trigonal strontium astatide [P3̄m1] was studied in r2SCAN shifted to the HSE06 gap + SOC, where its absorption threshold for vertical transitions at α = 1 μm⁻¹ equals 3.01 eV, its theoretical absorption threshold measured from the band-gap energy equals 0.13 eV, its absorption threshold for vertical transitions at α = 10 μm⁻¹ equals 3.93 eV, its direct optical absorption coefficient α at λ = 589 nm equals 0.00 per μm and its η_max of an ideal 0.5 μm thick solar cell (direct transitions only) equals 4.6 %. Within r2SCAN+rVV10 shifted to the HSE06 gap, monoclinic guanidinium hexafluorosilicate [C2/m] is found to have an absorption threshold for vertical transitions at α = 1 μm⁻¹ of 6.76 eV, a theoretical absorption threshold measured from the band-gap energy of 0.03 eV, an absorption threshold for vertical transitions at α = 10 μm⁻¹ of 7.11 eV, a direct optical absorption coefficient α at λ = 589 nm of 0.00 per μm and a η_max of an ideal 0.5 μm thick solar cell (direct transitions only) of 0.0 %. Within r2SCAN shifted to the HSE06 gap + SOC, BaPb3Cl8 [I4/mmm] is found to have an absorption threshold for vertical transitions at α = 1 μm⁻¹ of 4.40 eV, a theoretical absorption threshold measured from the band-gap energy of 0.60 eV, an absorption threshold for vertical transitions at α = 10 μm⁻¹ of 4.58 eV, a direct optical absorption coefficient α at λ = 589 nm of 0.00 per μm and a η_max of an ideal 0.5 μm thick solar cell (direct transitions only) of 0.0 %. Within r2SCAN shifted to the HSE06 gap + SOC, rhombohedral ordered Rb₀.₅Na₀.₅I [R3̄m] is found to have an absorption threshold for vertical transitions at α = 1 μm⁻¹ of 4.44 eV, a theoretical absorption threshold measured from the band-gap energy of 0.02 eV, an absorption threshold for vertical transitions at α = 10 μm⁻¹ of 5.61 eV, a direct optical absorption coefficient α at λ = 589 nm of 0.00 per μm and a η_max of an ideal 0.5 μm thick solar cell (direct transitions only) of 0.0 %. Within r2SCAN+U shifted to the HSE06 gap, monoclinic double perovskite NiO₆Sr₂Te is found to have an absorption threshold for vertical transitions at α = 1 μm⁻¹ of 4.37 eV, a theoretical absorption threshold measured from the band-gap energy of 0.55 eV, an absorption threshold for vertical transitions at α = 10 μm⁻¹ of 4.77 eV, a direct optical absorption coefficient α at λ = 589 nm of 0.00 per μm and a η_max of an ideal 0.5 μm thick solar cell (direct transitions only) of 0.0 %. Within r2SCAN+rVV10 shifted to the HSE06 gap, monoclinic Cs₅PaS₅ [C2] is found to have an absorption threshold for vertical transitions at α = 1 μm⁻¹ of 3.25 eV, a theoretical absorption threshold measured from the band-gap energy of 0.11 eV, an absorption threshold for vertical transitions at α = 10 μm⁻¹ of 3.62 eV, a direct optical absorption coefficient α at λ = 589 nm of 0.00 per μm and a η_max of an ideal 0.5 μm thick solar cell (direct transitions only) of 2.5 %. Within r2SCAN+rVV10 shifted to the HSE06 gap, monoclinic C₂₉H₂₀CoN₂O₃P [C2] is found to have an absorption threshold for vertical transitions at α = 1 μm⁻¹ of 4.69 eV, a theoretical absorption threshold measured from the band-gap energy of 0.16 eV, an absorption threshold for vertical transitions at α = 10 μm⁻¹ of 5.11 eV, a direct optical absorption coefficient α at λ = 589 nm of 0.00 per μm and a η_max of an ideal 0.5 μm thick solar cell (direct transitions only) of 0.0 %. monoclinic AcCl₆Cs₂Rb [C2/m] was studied in r2SCAN+rVV10 shifted to the HSE06 gap, where its absorption threshold for vertical transitions at α = 1 μm⁻¹ equals 6.59 eV, its theoretical absorption threshold measured from the band-gap energy equals 0.17 eV, its absorption threshold for vertical transitions at α = 10 μm⁻¹ equals 7.37 eV, its direct optical absorption coefficient α at λ = 589 nm equals 0.00 per μm and its η_max of an ideal 0.5 μm thick solar cell (direct transitions only) equals 0.0 %.